DFT results

When C7Cs3Cu2N7S7Sr (I-42m, no. 121) is calculated with r2SCAN, the average net Bader charge per Cs atom is 0.89 e, the average net Bader charge per Sr atom is 1.71 e, the average net Bader charge per Cu atom is 0.55 e, the average net Bader charge per C atom is 0.54 e, the average net Bader charge per N atom is -1.40 e and the average net Bader charge per S atom is 0.08 e.

When Ba2Pt4Sb3Sn (P-4m2, no. 115) is calculated with r2SCAN, the average net Bader charge per Ba atom is 1.31 e, the average net Bader charge per Pt atom is -1.02 e, the average net Bader charge per Sn atom is 0.54 e and the average net Bader charge per Sb atom is 0.31 e.

When AtBr2La (P21/m, no. 11) is calculated with r2SCAN+rVV10, the average net Bader charge per La atom is 1.95 e, the average net Bader charge per At atom is -0.56 e and the average net Bader charge per Br atom is -0.69 e.

We ran r2SCAN on CoGaRhY2 (Imm2, no. 44) and found that its average net Bader charge per Y atom is 1.57 e, its average net Bader charge per Co atom is -0.93 e, its average net Bader charge per Rh atom is -1.61 e and its average net Bader charge per Ga atom is -0.59 e.

We ran r2SCAN+rVV10 on Cl4InLiSn (P21/m, no. 11) and found that its average net Bader charge per Li atom is 0.90 e, its average net Bader charge per In atom is 0.81 e, its average net Bader charge per Sn atom is 1.28 e and its average net Bader charge per Cl atom is -0.75 e.

We ran r2SCAN on Sc3Mg2Ni3 (P63/mcm) and found that its average net Bader charge per Sc atom is 1.39 e, its average net Bader charge per Mg atom is 1.49 e and its average net Bader charge per Ni atom is -2.38 e.

When BaIrO3 (barium iridium trioxide) (Cmcm, no. 63) is calculated with r2SCAN, the average net Bader charge per Ba atom is 1.56 e, the average net Bader charge per Ir atom is 1.66 e and the average net Bader charge per O atom is -1.08 e.

We ran r2SCAN on Ca2Cu2Al (Immm) and found that its average net Bader charge per Ca atom is 1.32 e, its average net Bader charge per Cu atom is -1.29 e and its average net Bader charge per Al atom is -0.04 e.